NbSc2KO6 (C2/m, No. 12), on the lattice of KY2NbO6 | GGA-PBEsol | wavenumber of the lowest-lying optical phonon at the Brillouin zone centre (negative if imaginary): -108.9 cm^-1 | mean electronic dielectric constant ε∞: 4.478 | n∞ (orientational average): 2.116